Computed values

At the HSE06 + spin-orbit coupling level, α-NaFeO2-type BiKSe2 shows a undoped Seebeck coefficient (900 K) of -408 μV/K. According to HSE06 + spin-orbit coupling, chalcopyrite SnMgSb2 has a undoped Seebeck coefficient (a, 600 K) of -379 μV/K, a undoped Seebeck coefficient (a, 900 K) of -208 μV/K, a undoped Seebeck coefficient (c, 600 K) of -306 μV/K and a undoped Seebeck coefficient (c, 900 K) of -126 μV/K. At the r2SCAN + spin-orbit coupling level, Ni9Ti2Zr (R-3m) (remark: The undoped crystal's own electrons and holes change the coefficient by 10 μV/K or more up to 10²¹ per cm³ at 300 K, up to 10²¹ at 600 K and up to 10²¹ at 900 K, and the second set's often at heavier doping and lower temperature too. Those values, of which some even have their sign reversed, hang on the overlap, and on giving electrons and holes the same relaxation time. HSE06 gives these bands no gap) shows a undoped Seebeck coefficient (a, 300 K) of -5 μV/K, a undoped Seebeck coefficient (a, 600 K) of 3 μV/K, a undoped Seebeck coefficient (a, 900 K) of 13 μV/K, a undoped Seebeck coefficient (c, 300 K) of -28 μV/K, a undoped Seebeck coefficient (c, 600 K) of -16 μV/K and a undoped Seebeck coefficient (c, 900 K) of 0 μV/K. According to HSE06 + spin-orbit coupling, SnGaCuSe4 (I-4) has a undoped Seebeck coefficient (a, 900 K) of -458 μV/K and a undoped Seebeck coefficient (c, 900 K) of -237 μV/K. According to r2SCAN + spin-orbit coupling, Sn2Ca3Sr (Pmc2_1) (remark: The undoped crystal's own electrons and holes change the coefficient by 10 μV/K or more up to 10¹⁸ per cm³ at 600 K and up to 10¹⁹ at 900 K, and the second set's often at heavier doping and lower temperature too. Those values, of which some even have their sign reversed, hang on the gap, and on giving electrons and holes the same relaxation time. r2SCAN usually makes a gap too narrow. HSE06 gives these bands a gap of 0.57 eV) has a undoped Seebeck coefficient (c, 300 K) of 589 μV/K, a undoped Seebeck coefficient (c, 600 K) of 279 μV/K and a undoped Seebeck coefficient (c, 900 K) of 137 μV/K. According to r2SCAN + spin-orbit coupling, PbS2 (I4/mcm) (remark: The undoped crystal's own electrons and holes change the coefficient by 10 μV/K or more up to 10¹⁸ per cm³ at 300 K, up to 10¹⁹ at 600 K and up to 10¹⁹ at 900 K, and the second set's often at heavier doping and lower temperature too. Those values, of which some even have their sign reversed, hang on the gap, and on giving electrons and holes the same relaxation time. r2SCAN usually makes a gap too narrow. HSE06 gives these bands a gap of 0.25 eV) has a undoped Seebeck coefficient (300 K) of -48 μV/K, a undoped Seebeck coefficient (600 K) of -47 μV/K and a undoped Seebeck coefficient (900 K) of -44 μV/K. At the HSE06 + spin-orbit coupling level, CdSr2As2 (Cmc2_1) shows a undoped Seebeck coefficient (600 K) of -611 μV/K and a undoped Seebeck coefficient (900 K) of -427 μV/K. According to r2SCAN + spin-orbit coupling, HgAsP (R3m) (remark: The undoped crystal's own electrons and holes change the coefficient by 10 μV/K or more up to 10¹⁸ per cm³ at 600 K and up to 10¹⁹ at 900 K, and the second set's often at heavier doping and lower temperature too. Those values, of which some even have their sign reversed, hang on the gap, and on giving electrons and holes the same relaxation time. r2SCAN usually makes a gap too narrow. HSE06 gives these bands a gap of 0.70 eV) has a undoped Seebeck coefficient (a, 300 K) of -958 μV/K, a undoped Seebeck coefficient (a, 600 K) of -557 μV/K, a undoped Seebeck coefficient (a, 900 K) of -423 μV/K, a undoped Seebeck coefficient (c, 300 K) of 511 μV/K, a undoped Seebeck coefficient (c, 600 K) of 274 μV/K and a undoped Seebeck coefficient (c, 900 K) of 198 μV/K. According to r2SCAN + spin-orbit coupling, CdAsP (I2_12_12_1) (remark: The undoped crystal's own electrons and holes change the coefficient by 10 μV/K or more up to 10¹⁸ per cm³ at 900 K, and the second set's often at heavier doping and lower temperature too. Those values hang on the gap, and on giving electrons and holes the same relaxation time. r2SCAN usually makes a gap too narrow. HSE06 gives these bands a gap of 1.16 eV) has a undoped Seebeck coefficient (600 K) of -293 μV/K and a undoped Seebeck coefficient (900 K) of -218 μV/K. At the r2SCAN + spin-orbit coupling level, In2GeSe4 (C2/m) (remark: The undoped crystal's own electrons and holes change the coefficient by 10 μV/K or more up to 10¹⁹ per cm³ at 600 K and up to 10²⁰ at 900 K, and the second set's often at heavier doping and lower temperature too. Those values, of which some even have their sign reversed, hang on the gap, and on giving electrons and holes the same relaxation time. r2SCAN usually makes a gap too narrow. HSE06 gives these bands a gap of 0.56 eV) shows a undoped Seebeck coefficient (third, 300 K) of -426 μV/K, a undoped Seebeck coefficient (third, 600 K) of -267 μV/K and a undoped Seebeck coefficient (third, 900 K) of -218 μV/K. At the HSE06 + spin-orbit coupling level, Ba4BiSbO (I4mm) shows a undoped Seebeck coefficient (a, 600 K) of 24 μV/K, a undoped Seebeck coefficient (a, 900 K) of 4 μV/K, a undoped Seebeck coefficient (c, 600 K) of -441 μV/K and a undoped Seebeck coefficient (c, 900 K) of -368 μV/K. According to HSE06 + spin-orbit coupling, AsTeS2 (P1) has a undoped Seebeck coefficient (900 K) of -314 μV/K. At the r2SCAN + spin-orbit coupling level, monoclinic RuP4 (remark: The undoped crystal's own electrons and holes change the coefficient by 10 μV/K or more up to 10¹⁹ per cm³ at 900 K, and the second set's often at heavier doping and lower temperature too. Those values hang on the gap, and on giving electrons and holes the same relaxation time. r2SCAN usually makes a gap too narrow. HSE06 gives these bands a gap of 1.49 eV) shows a undoped Seebeck coefficient (600 K) of 105 μV/K and a undoped Seebeck coefficient (900 K) of 71 μV/K. According to r2SCAN + spin-orbit coupling, Ba2Se3S (P1) (remark: The undoped crystal's own electrons and holes change the coefficient by 10 μV/K or more up to 10¹⁹ per cm³ at 900 K, and the second set's often at heavier doping and lower temperature too. Those values, of which some even have their sign reversed, hang on the gap, and on giving electrons and holes the same relaxation time. r2SCAN usually makes a gap too narrow. HSE06 gives these bands a gap of 1.67 eV) has a undoped Seebeck coefficient (600 K) of -774 μV/K and a undoped Seebeck coefficient (900 K) of -563 μV/K. According to r2SCAN + spin-orbit coupling, SrTeSe2 (Pm) (remark: The undoped crystal's own electrons and holes change the coefficient by 10 μV/K or more up to 10¹⁸ per cm³ at 600 K and up to 10¹⁹ at 900 K, and the second set's often at heavier doping and lower temperature too. Those values, of which some even have their sign reversed, hang on the gap, and on giving electrons and holes the same relaxation time. r2SCAN usually makes a gap too narrow. HSE06 gives these bands a gap of 0.78 eV) has a undoped Seebeck coefficient (best conducting, 300 K) of -276 μV/K, a undoped Seebeck coefficient (best conducting, 600 K) of -194 μV/K, a undoped Seebeck coefficient (best conducting, 900 K) of -180 μV/K, a undoped Seebeck coefficient (second, 300 K) of -178 μV/K, a undoped Seebeck coefficient (second, 600 K) of -134 μV/K and a undoped Seebeck coefficient (second, 900 K) of -156 μV/K. According to HSE06 + spin-orbit coupling, Bi3SbSe6 (P2_1/m) has a undoped Seebeck coefficient (600 K) of -422 μV/K and a undoped Seebeck coefficient (900 K) of -292 μV/K. At the HSE06 + spin-orbit coupling level, Nb2O3 (C2/c) shows a undoped Seebeck coefficient (third, 300 K) of 3 μV/K, a undoped Seebeck coefficient (third, 600 K) of 0 μV/K and a undoped Seebeck coefficient (third, 900 K) of -4 μV/K. At the HSE06 + spin-orbit coupling level, In2Te2Se (Cc) shows a undoped Seebeck coefficient (900 K) of -502 μV/K. At the r2SCAN + spin-orbit coupling level, BaCaZnP2 (Cmc21) (remark: The undoped crystal's own electrons and holes change the coefficient by 10 μV/K or more up to 10¹⁸ per cm³ at 900 K, and the second set's often at heavier doping and lower temperature too. Those values hang on the gap, and on giving electrons and holes the same relaxation time. r2SCAN usually makes a gap too narrow. HSE06 gives these bands a gap of 1.18 eV) shows a undoped Seebeck coefficient (600 K) of -202 μV/K and a undoped Seebeck coefficient (900 K) of -142 μV/K. According to HSE06 + spin-orbit coupling, ReNCl4 (I4) has a undoped Seebeck coefficient (c, 900 K) of 170 μV/K. At the r2SCAN + spin-orbit coupling level, ZnCa2P2 (Cmc2_1) shows a undoped Seebeck coefficient (a, 600 K) of -456 μV/K, a undoped Seebeck coefficient (a, 900 K) of -370 μV/K, a undoped Seebeck coefficient (b, 600 K) of 270 μV/K, a undoped Seebeck coefficient (b, 900 K) of 229 μV/K and a undoped Seebeck coefficient (c, 900 K) of -87 μV/K. At the HSE06 + spin-orbit coupling level, Ta2Ru3Sn2 (R3m) shows a undoped Seebeck coefficient (a, 600 K) of -182 μV/K, a undoped Seebeck coefficient (a, 900 K) of -13 μV/K, a undoped Seebeck coefficient (c, 600 K) of -313 μV/K and a undoped Seebeck coefficient (c, 900 K) of -210 μV/K. According to r2SCAN + spin-orbit coupling, Au3CsS2 (P-3m1) has a undoped Seebeck coefficient (a, 900 K) of -184 μV/K and a undoped Seebeck coefficient (c, 900 K) of -607 μV/K. According to r2SCAN + spin-orbit coupling, In2ZnAg2S5 (Cm) (remark: The undoped crystal's own electrons and holes change the coefficient by 10 μV/K or more up to 10¹⁸ per cm³ at 600 K and up to 10¹⁹ at 900 K, and the second set's often at heavier doping and lower temperature too. Those values, of which some even have their sign reversed, hang on the gap, and on giving electrons and holes the same relaxation time. r2SCAN usually makes a gap too narrow. HSE06 gives these bands a gap of 1.25 eV) has a undoped Seebeck coefficient (600 K) of -337 μV/K and a undoped Seebeck coefficient (900 K) of -241 μV/K.